Formula & Space group & Functional & Remark & Result \\
\hline
2H-GaAs & - & RPBE & - & unit-cell volume (4 atoms) 100.6 Å³ \\
Ti$_{2}$Zr$_{3}$N$_{5}$ & R$\bar{3}$m & PET-OMAD-S (machine-learned potential) & - & unit-cell volume (hexagonal axes) 323.7 Å³; number of formula units Z 3 \\
NbI$_{5}$ & P$\bar{1}$ & MS2 & - & unit-cell volume 503.6 Å³; number of atoms in the cell 12; volume per atom 41.97 Å³ \\
In2Ga3As4Sb & I-4m2 & PET-MAD-S 1.6+D3(BJ) (machine-learned potential) & - & unit-cell volume 514.5 Å³; number of atoms in the cell 20 \\
RhIr2 & Pnma & DFT-HSE06 & - & unit-cell volume 165.6 Å³; number of atoms in the cell 12; volume per atom 13.80 Å³ \\
β-HgS & F-43m & SevenNet-0+D3(BJ) (machine-learned potential) & - & unit-cell volume (Z = 4) 208.2 Å³; volume per atom 26.02 Å³ \\
Au$_{2}$CdIn$_{2}$ & P6$_{3}$/mmc & DFT-r2SCAN & - & unit-cell volume 231.2 Å³; number of formula units Z 2 \\
Y$_{6}$TaO$_{12}$ & R$\bar{3}$ & DFT-PBEsol & - & unit-cell volume (hexagonal axes) 758.2 Å³; number of formula units Z 3; volume per atom 13.30 Å³ \\
Mg$_{3}$CdZn$_{4}$Te$_{8}$ & P3m1 & DFT-PBEsol & - & unit-cell volume (16 atoms) 490.5 Å³; volume per atom 30.65 Å³ \\
Ti4CuBi2 & I4/mcm & DFT-r2SCAN & - & unit-cell volume (28 atoms) 557.2 Å³ \\
BaRh$_{2}$O$_{6}$ & P$\bar{3}$1m & TM & - & unit-cell volume (9 atoms) 132.4 Å³ \\
full-Heusler Fe$_{2}$NbGa & Fm$\bar{3}$m & DFT-r2SCAN & - & unit-cell volume (16 atoms) 216.5 Å³ \\
AgAuCl4 & C2/c & HSE06+D3 & - & unit-cell volume 577.2 Å³; number of atoms in the cell 24 \\
ScZrSnC & P6$_{3}$mc & SOGGA & - & unit-cell volume 140.2 Å³; number of formula units Z 2 \\
In$_{4}$Ga$_{2}$AsP$_{5}$ & Cm & DFT-PBEsol & doubtful: it relaxed to a cell whose proportions differ from the given one's by over 8% & unit-cell volume 574.8 Å³; number of atoms in the cell 24; volume per atom 23.95 Å³ \\
LaCuGa$_{3}$ & Fmm2 & HISS & - & unit-cell volume 381.5 Å³; number of formula units Z 4 \\